DFT results

Br4CdCl2IrRb (C2, No. 5) by TM → unit cell volume (18 atoms) 577.5 Å³
Al2CaSTe3 (R3m, No. 160) by r²SCAN → unit cell volume (hexagonal axes) 657.7 Å³, number of formula units Z 3
GeK2MgSe4 (I-42m, No. 121) by GGA-PBEsol → unit cell volume (16 atoms) 419.1 Å³
baddeleyite-type TiO2 (P21/c) by GGA-PBEsol → unit cell volume (12 atoms) 114.5 Å³
cadmium tin sulfide CdSn3S4 (P4/mmm, No. 123) by GGA-PBEsol → unit cell volume (Z = 1) 181.8 Å³
hafnium silicide Hf2Si (R-3m, No. 166) by rev-vdW-DF2 → unit cell volume (hexagonal axes) 186.6 Å³, number of atoms in the cell 9
Sn2AsPS6 (R3) by rVV10 → unit cell volume (hexagonal axes) 763.1 Å³, number of atoms in the cell 30, volume per atom 25.44 Å³
CrB2 (R-3m) by r²SCAN → unit cell volume (hexagonal axes) 139.5 Å³, number of atoms in the cell 18
lead zinc telluride Pb3Zn4Te7 (Cm, No. 8) by GGA-PBEsol → unit cell volume (Z = 2) 953.3 Å³
C9H19B10N (P-1, No. 2) by r2SCAN+rVV10 → unit cell volume 670.0 Å³, number of atoms in the cell 78
Ti-Ni-Al compound TiNi3Al2 (P4/mmm, No. 123) by r²SCAN → unit cell volume (Z = 1) 73.56 Å³, volume per atom 12.26 Å³
HfTi2 (P6/mmm) by GGA-PBEsol → unit cell volume 54.81 Å³, number of formula units Z 1, volume per atom 18.27 Å³